Q: What does PBEsol give for CdGaBiTe in R3m?
A: The unit-cell volume (hexagonal axes) is 395.2 Å³, the number of formula units Z is 3 and the volume per atom is 32.93 Å³.

Task: estimate the PBEsol result for Hg4SSe2Te in Cm.
Answer: unit cell volume 469.7 Å³ and number of atoms in the cell 16